Cu2MgTiSe4 (space group I-42m, No. 121), p-type carriers / r2SCAN with spin–orbit coupling (remark: The undoped crystal's own electrons and holes change the coefficient by 10 μV/K or more up to 10¹⁸ per cm³ at 600 K and up to 10¹⁹ at 900 K, and the second set's often at heavier doping and lower temperature too. Those values hang on the gap, and on giving electrons and holes the same relaxation time. r2SCAN usually makes a gap too narrow. HSE06 gives these bands a gap of 1.71 eV) / maximum PF/τ at 300 K: 23 ×10¹⁰ W/(m K² s) / maximum PF/τ at 600 K: 45 ×10¹⁰ W/(m K² s) / maximum PF/τ at 900 K: 53 ×10¹⁰ W/(m K² s)
BaNCOI (space group Pnma), (001) surface, 17.7 Å film / WC / surface electron affinity χ: 1.72 eV
AlN1−xSbx (x = 0.067) (space group P63mc, No. 186), chemically disordered alloy / HSE / bandgap calculated with spin–orbit coupling (SOC): 2.04 eV
Mn5Co3 (space group Cmmm), (110) surface, ending in half a plane of Mn over Co / r²SCAN / direction-averaged surface stress (tensile positive): 1.2 N/m
F-43m GaSb(110) on Fm-3m HfO2(110), fit 2 / r2SCAN+rVV10 / work of separation: 0.701 J/m² / shortest interatomic distance across the interface: 1.82 Å / interfacial dipole shift: 1.15 eV
ZrPd2 (space group I4/mmm, No. 139), in the unit cell of TiPd2 / WC / lowest zone-centre optic mode frequency (negative when imaginary): 181.6 1/cm
V3WAl2C2 (space group P3m1, No. 156) / r²SCAN / r2SCAN plasma frequency: 4.05 eV / r2SCAN square-wire resistivity ρ (w = 8 nm, T = 300 K): 23.0 micro-ohm cm / ρph(77 K) from Ziman's formula with r2SCAN: 1.65 micro-ohm cm / Drude relaxation time at 300 K (r2SCAN): 14.8 fs / relative temperature coefficient of the electron-phonon resistivity, d(ln ρ)/dT, at 300 K: 0.442 % per K / resistivity anisotropy ρ_max/ρ_min (r2SCAN): 5.27
GaVF6 (space group R-3, No. 148) / r2SCAN+U / EFG Vzz (Ga): -0.40 ×10²¹ V/m² / EFG asymmetry (Ga): 0.00 / magnitude of the Ga quadrupole coupling constant: 1.66 MHz / Ga NQR frequency ν_NQR (highest line): 0.830 MHz / EFG Vzz (V): 8.17 ×10²¹ V/m² / EFG asymmetry (V): 0.00
YRuPd2Ga4 (space group R-3m) / r²SCAN / distance between the nearest palladium and gallium atoms: 2.55 Å / distance between the nearest ruthenium and gallium atoms: 2.58 Å / distance between the nearest yttrium and gallium atoms: 3.00 Å
Ba3LaScS6 (space group R-3c, No. 167) / HSE / calculated electronic band gap: 2.99 eV
KNaPbCd3O6 (space group P3112, No. 151), (11-22)-oriented surface / r²SCAN / surface energy σ: 0.74 J/m²
Ca2Zn3GaAl4 (space group P-4m2, No. 115) / r²SCAN / distance between the nearest zinc and aluminum atoms: 2.49 Å / distance between the nearest gallium and aluminum atoms: 2.60 Å / distance between the nearest calcium and zinc atoms: 3.18 Å
C10H22Cl2CuN2 (space group C2, No. 5) / HSE / calculated direct band gap: 3.07 eV
InTa2Te4 (space group Imm2, No. 44) / r2SCAN+rVV10 / 5s-projected local density of states at the Fermi level per eV per indium atom: 0.050 / 5p-projected local density of states at the Fermi level per eV per indium atom: 0.11 / 5d-projected local density of states at the Fermi level per eV per tantalum atom: 1.26 / 5s-projected local density of states at the Fermi level per eV per tellurium atom: 0.012 / 5p-projected local density of states at the Fermi level per eV per tellurium atom: 0.12
TlHPO3 (space group P21/c, No. 14), p-type carriers / r2SCAN with spin–orbit coupling / 600 K Seebeck coefficient when doped to 1e+18 carriers per cubic centimeter: 701 μV K⁻¹ / 600 K Seebeck coefficient when doped to 1e+19 carriers per cubic centimeter: 502 μV K⁻¹ / 600 K Seebeck coefficient when doped to 1e+20 carriers per cubic centimeter: 305 μV K⁻¹ / 600 K Seebeck coefficient when doped to 1e+21 carriers per cubic centimeter: 119 μV K⁻¹
TiSnBi (space group Fddd, No. 70) / r²SCAN / 3d-projected electron count per Ti site in the occupied bands: 3.0 / occupied Ti 3d band center relative to the Fermi level: -1.42 eV / 5s-projected electron count per Sn site in the occupied bands: 1.6 / occupied Sn 5s band center relative to the Fermi level: -7.07 eV / 5p-projected electron count per Sn site in the occupied bands: 2.7 / occupied Sn 5p band center relative to the Fermi level: -2.63 eV